{"compound": "monoclinic C13H12O6", "space_group": "#4", "method": "r2SCAN+rVV10", "conduction-band density-of-states effective mass [m₀]": 16, "NC (300 K) [cm^-3]": 1.6e+21, "energy offset of the second conduction band from the first [eV]": 0.00, "hole mass [m₀]": 4.2, "valence-band density-of-states effective mass [m₀]": 7.0, "effective density of states in the valence band at 300 K [cm^-3]": 4.6e+20}
{"compound": "monoclinic FrRbAt2O6", "space_group": "#6", "method": "r2SCAN", "conduction-band density-of-states effective mass [m₀]": 0.49, "NC (300 K) [cm^-3]": 8.5e+18, "energy offset of the second conduction band from the first [eV]": 0.15, "hole mass [m₀]": 0.51, "valence-band density-of-states effective mass [m₀]": 0.48, "effective density of states in the valence band at 300 K [cm^-3]": 8.4e+18}
{"compound": "RbMgInP2", "space_group": "C2/m", "method": "r2SCAN+rVV10", "conduction-band density-of-states effective mass [m₀]": 0.24, "NC (300 K) [cm^-3]": 3e+18, "energy offset of the second conduction band from the first [eV]": 0.90, "hole mass [m₀]": 1.1, "valence-band density-of-states effective mass [m₀]": 2.7, "effective density of states in the valence band at 300 K [cm^-3]": 1.1e+20}
{"compound": "monoclinic potassium uranium hafnium nitride (K2UHfN4)", "space_group": "#10", "method": "r2SCAN", "conduction-band density-of-states effective mass [m₀]": 3.4, "NC (300 K) [cm^-3]": 1.6e+20, "energy offset of the second conduction band from the first [eV]": 0.43, "hole mass [m₀]": 1.1, "valence-band density-of-states effective mass [m₀]": 1.4, "effective density of states in the valence band at 300 K [cm^-3]": 4.1e+19}
{"compound": "monoclinic potassium terbium dysprosium selenide (K3Tb2DySe6)", "space_group": "#12", "method": "r2SCAN+rVV10", "conduction-band density-of-states effective mass [m₀]": 1.3, "NC (300 K) [cm^-3]": 3.9e+19, "energy offset of the second conduction band from the first [eV]": 0.39, "hole mass [m₀]": 0.69, "valence-band density-of-states effective mass [m₀]": 1.3, "effective density of states in the valence band at 300 K [cm^-3]": 3.9e+19}
{"compound": "triclinic copper tungsten oxide (Cu2WO4)", "space_group": "#2", "method": "r2SCAN", "conduction-band density-of-states effective mass [m₀]": 5.9, "NC (300 K) [cm^-3]": 3.6e+20, "energy offset of the second conduction band from the first [eV]": 0.00, "hole mass [m₀]": 9.4, "valence-band density-of-states effective mass [m₀]": 8.7, "effective density of states in the valence band at 300 K [cm^-3]": 6.5e+20}
{"compound": "AcIrF7", "space_group": "P21", "method": "r2SCAN", "conduction-band density-of-states effective mass [m₀]": 19, "NC (300 K) [cm^-3]": 2.1e+21, "spacing of the two lowest conduction bands in the spin channel of the CBM [eV]": 0.00, "energy distance to the bottom of the conduction band of opposite spin [eV]": 2.52, "hole mass [m₀]": 22, "valence-band density-of-states effective mass [m₀]": 16}
{"compound": "hexagonal PuBr2F", "space_group": "#194", "method": "r2SCAN+rVV10", "conduction-band density-of-states effective mass [m₀]": 22, "NC (300 K) [cm^-3]": 2.5e+21, "spacing of the two lowest conduction bands in the spin channel of the CBM [eV]": 0.00, "energy distance to the bottom of the conduction band of opposite spin [eV]": 1.56, "hole mass [m₀]": 20, "valence-band density-of-states effective mass [m₀]": 16}
{"compound": "InGaSe3", "space_group": "Cc", "method": "r2SCAN+rVV10", "conduction-band density-of-states effective mass [m₀]": 0.16, "NC (300 K) [cm^-3]": 1.6e+18, "energy offset of the second conduction band from the first [eV]": 0.70, "hole mass [m₀]": 0.62, "valence-band density-of-states effective mass [m₀]": 0.99, "effective density of states in the valence band at 300 K [cm^-3]": 2.5e+19}
{"compound": "orthorhombic lanthanum gold telluride (LaAuTe2)", "space_group": "#57", "method": "r2SCAN+rVV10", "conduction-band density-of-states effective mass [m₀]": 0.62, "NC (300 K) [cm^-3]": 1.2e+19, "energy offset of the second conduction band from the first [eV]": 0.00, "hole mass [m₀]": 0.72, "valence-band density-of-states effective mass [m₀]": 0.82, "effective density of states in the valence band at 300 K [cm^-3]": 1.9e+19}
{"compound": "orthorhombic C14H12CdO7", "space_group": "#46", "method": "r2SCAN+rVV10", "conduction-band density-of-states effective mass [m₀]": 10, "NC (300 K) [cm^-3]": 8e+20, "energy offset of the second conduction band from the first [eV]": 0.00, "hole mass [m₀]": 35, "valence-band density-of-states effective mass [m₀]": 19, "effective density of states in the valence band at 300 K [cm^-3]": 2e+21}
{"compound": "triclinic francium vanadium sulfide (FrVS3)", "space_group": "#2", "method": "r2SCAN+rVV10", "conduction-band density-of-states effective mass [m₀]": 7.9, "NC (300 K) [cm^-3]": 5.6e+20, "spacing of the two lowest conduction bands in the spin channel of the CBM [eV]": 0.00, "hole mass [m₀]": 2.1, "valence-band density-of-states effective mass [m₀]": 3.2, "effective density of states in the valence band at 300 K [cm^-3]": 1.4e+20}
{"compound": "RbCaPuBr6", "space_group": "P-31c", "method": "r2SCAN+rVV10", "conduction-band density-of-states effective mass [m₀]": 13, "NC (300 K) [cm^-3]": 1.2e+21, "spacing of the two lowest conduction bands in the spin channel of the CBM [eV]": 0.00, "energy distance to the bottom of the conduction band of opposite spin [eV]": 1.68, "valence-band density-of-states effective mass [m₀]": 22, "effective density of states in the valence band at 300 K [cm^-3]": 2.6e+21}
{"compound": "trigonal sodium yttrium cadmium fluoride (NaYCdF6)", "space_group": "#143", "method": "r2SCAN", "conduction-band density-of-states effective mass [m₀]": 0.60, "NC (300 K) [cm^-3]": 1.2e+19, "energy offset of the second conduction band from the first [eV]": 3.09, "hole mass [m₀]": 10, "valence-band density-of-states effective mass [m₀]": 22, "effective density of states in the valence band at 300 K [cm^-3]": 2.6e+21}
{"compound": "triclinic V4Si4O13", "space_group": "#2", "method": "r2SCAN+U", "conduction-band density-of-states effective mass [m₀]": 9.7, "NC (300 K) [cm^-3]": 7.6e+20, "spacing of the two lowest conduction bands in the spin channel of the CBM [eV]": 0.00, "hole mass [m₀]": 19, "valence-band density-of-states effective mass [m₀]": 7.2, "effective density of states in the valence band at 300 K [cm^-3]": 4.9e+20}
{"compound": "Fr2ScInF6", "space_group": "Fm-3m", "method": "r2SCAN", "conduction-band density-of-states effective mass [m₀]": 2.6, "NC (300 K) [cm^-3]": 1.1e+20, "energy offset of the second conduction band from the first [eV]": 0.39, "hole mass [m₀]": 1.8, "valence-band density-of-states effective mass [m₀]": 4.0, "effective density of states in the valence band at 300 K [cm^-3]": 2e+20}
{"compound": "triclinic C12H11ClN4O", "space_group": "#2", "method": "r2SCAN+rVV10", "conduction-band density-of-states effective mass [m₀]": 8.6, "NC (300 K) [cm^-3]": 6.3e+20, "energy offset of the second conduction band from the first [eV]": 0.24, "hole mass [m₀]": 9.5, "valence-band density-of-states effective mass [m₀]": 6.8, "effective density of states in the valence band at 300 K [cm^-3]": 4.4e+20}
{"compound": "monoclinic thallium magnesium iron chloride (TlMgFeCl5)", "space_group": "#15", "method": "r2SCAN+U+rVV10", "conduction-band density-of-states effective mass [m₀]": 17, "NC (300 K) [cm^-3]": 1.8e+21, "spacing of the two lowest conduction bands in the spin channel of the CBM [eV]": 0.00, "hole mass [m₀]": 11, "valence-band density-of-states effective mass [m₀]": 9.6, "effective density of states in the valence band at 300 K [cm^-3]": 7.4e+20}
{"compound": "Li4GeRuO6", "space_group": "C2", "method": "r2SCAN", "conduction-band density-of-states effective mass [m₀]": 3.7, "NC (300 K) [cm^-3]": 1.8e+20, "spacing of the two lowest conduction bands in the spin channel of the CBM [eV]": 0.21, "energy distance to the bottom of the conduction band of opposite spin [eV]": 2.32, "hole mass [m₀]": 3.6, "valence-band density-of-states effective mass [m₀]": 3.6}
{"compound": "K3CdH5", "space_group": "I4/mcm", "method": "r2SCAN", "conduction-band density-of-states effective mass [m₀]": 1.8, "NC (300 K) [cm^-3]": 5.9e+19, "energy offset of the second conduction band from the first [eV]": 0.01, "hole mass [m₀]": 3.9, "valence-band density-of-states effective mass [m₀]": 3.6, "effective density of states in the valence band at 300 K [cm^-3]": 1.7e+20}
{"compound": "tetragonal potassium hexabromoselenate(IV)", "space_group": "#128", "method": "r2SCAN+rVV10", "conduction-band density-of-states effective mass [m₀]": 1.3, "NC (300 K) [cm^-3]": 3.8e+19, "energy offset of the second conduction band from the first [eV]": 0.00, "hole mass [m₀]": 1.5, "valence-band density-of-states effective mass [m₀]": 3.6, "effective density of states in the valence band at 300 K [cm^-3]": 1.7e+20}
{"compound": "rhombohedral tin hypothiodiphosphate", "space_group": "#148", "method": "r2SCAN+rVV10", "conduction-band density-of-states effective mass [m₀]": 4.2, "NC (300 K) [cm^-3]": 2.2e+20, "energy offset of the second conduction band from the first [eV]": 0.67, "hole mass [m₀]": 0.81, "valence-band density-of-states effective mass [m₀]": 2.9, "effective density of states in the valence band at 300 K [cm^-3]": 1.3e+20}
{"compound": "tetragonal ordered Cs0.5Rb0.5YbP", "space_group": "#99", "method": "r2SCAN+rVV10", "conduction-band density-of-states effective mass [m₀]": 0.54, "NC (300 K) [cm^-3]": 9.8e+18, "energy offset of the second conduction band from the first [eV]": 0.23, "VB1–VB2 splitting [eV]": 0.00}
{"compound": "trigonal Cs2Zr(PO4)2", "space_group": "#164", "method": "r2SCAN", "conduction-band density-of-states effective mass [m₀]": 2.3, "NC (300 K) [cm^-3]": 8.8e+19, "energy offset of the second conduction band from the first [eV]": 0.24, "hole mass [m₀]": 7.7, "valence-band density-of-states effective mass [m₀]": 23, "effective density of states in the valence band at 300 K [cm^-3]": 2.8e+21}
{"compound": "PbCdMnCl6", "space_group": "P-31c", "method": "r2SCAN+U+rVV10", "conduction-band density-of-states effective mass [m₀]": 3.1, "NC (300 K) [cm^-3]": 1.4e+20, "spacing of the two lowest conduction bands in the spin channel of the CBM [eV]": 0.10, "hole mass [m₀]": 2.4, "valence-band density-of-states effective mass [m₀]": 3.1, "effective density of states in the valence band at 300 K [cm^-3]": 1.4e+20}
{"compound": "orthorhombic lanthanum vanadium selenide (LaVSe3)", "space_group": "#62", "method": "r2SCAN", "conduction-band density-of-states effective mass [m₀]": 0.76, "NC (300 K) [cm^-3]": 1.7e+19, "spacing of the two lowest conduction bands in the spin channel of the CBM [eV]": 0.09, "energy distance to the bottom of the conduction band of opposite spin [eV]": 0.29, "hole mass [m₀]": 0.59, "valence-band density-of-states effective mass [m₀]": 0.39}
{"compound": "orthorhombic Ba4BiSbO8", "space_group": "#65", "method": "r2SCAN", "conduction-band density-of-states effective mass [m₀]": 0.59, "NC (300 K) [cm^-3]": 1.1e+19, "energy offset of the second conduction band from the first [eV]": 1.15, "hole mass [m₀]": 1.1, "valence-band density-of-states effective mass [m₀]": 2.4, "effective density of states in the valence band at 300 K [cm^-3]": 9.3e+19}
{"compound": "K3GaS3", "space_group": "C2/m", "method": "r2SCAN+rVV10", "conduction-band density-of-states effective mass [m₀]": 0.36, "NC (300 K) [cm^-3]": 5.4e+18, "energy offset of the second conduction band from the first [eV]": 0.86, "hole mass [m₀]": 3.9, "valence-band density-of-states effective mass [m₀]": 3.1, "effective density of states in the valence band at 300 K [cm^-3]": 1.4e+20}
{"compound": "monoclinic C10H15NO", "space_group": "#4", "method": "r2SCAN+rVV10", "conduction-band density-of-states effective mass [m₀]": 3.0, "NC (300 K) [cm^-3]": 1.3e+20, "energy offset of the second conduction band from the first [eV]": 0.15, "hole mass [m₀]": 12, "valence-band density-of-states effective mass [m₀]": 8.8, "effective density of states in the valence band at 300 K [cm^-3]": 6.5e+20}
{"compound": "YGaCl4", "space_group": "C2/c", "method": "r2SCAN+rVV10", "conduction-band density-of-states effective mass [m₀]": 2.2, "NC (300 K) [cm^-3]": 8.4e+19, "energy offset of the second conduction band from the first [eV]": 0.00, "hole mass [m₀]": 4.6, "valence-band density-of-states effective mass [m₀]": 6.0, "effective density of states in the valence band at 300 K [cm^-3]": 3.7e+20}
{"compound": "monoclinic Cs5IF4", "space_group": "#12", "method": "r2SCAN+rVV10", "conduction-band density-of-states effective mass [m₀]": 0.46, "NC (300 K) [cm^-3]": 7.8e+18, "energy offset of the second conduction band from the first [eV]": 1.11, "hole mass [m₀]": 1.4, "valence-band density-of-states effective mass [m₀]": 5.9, "effective density of states in the valence band at 300 K [cm^-3]": 3.6e+20}
{"compound": "tetragonal silver difluoride", "space_group": "#140", "method": "r2SCAN", "conduction-band density-of-states effective mass [m₀]": 2.7, "NC (300 K) [cm^-3]": 1.1e+20, "energy offset of the second conduction band from the first [eV]": 0.00, "hole mass [m₀]": 3.9, "valence-band density-of-states effective mass [m₀]": 6.9, "effective density of states in the valence band at 300 K [cm^-3]": 4.6e+20}